First-principles data

C₆H₁₀N₄O₈S₂Zn (P-1) / r2SCAN+rVV10 / absolute value of eQV_zz/h at the sulfur nucleus 1.50 MHz / highest NQR transition frequency for S 0.790 MHz
Sc₁₂Ni₆Te (Im-3) / r2SCAN / absolute value of eQV_zz/h at the nickel nucleus 34.1 MHz / highest NQR transition frequency for Ni 19.6 MHz / zz component of the Te electric-field-gradient tensor in its principal axis system 0.00 ×10²¹ V/m²
Ca2MgAu4Si3 (P-4m2) / r2SCAN / absolute value of eQV_zz/h at the magnesium nucleus 0.242 MHz / highest NQR transition frequency for Mg 0.073 MHz
ordered Hf₀.₅Zr₀.₅Si (P2₁/m) / r2SCAN / absolute value of eQV_zz/h at the zirconium nucleus 7.31 MHz / highest NQR transition frequency for Zr 2.18 MHz